compound, space group, functional, remark, Debye temperature [K], measured
Ba₄Au₃Ge₂₀ (barium gold germanide), "Pm-3n, #223", r²SCAN0, perhaps far from converged in the k-mesh, 242, "Debye temperature 249 K (type-I clathrate, calorimetric, heat capacity)"
AlB2-type TaB2, P6/mmm, HSEsol, -, 679, Debye temperature 545 K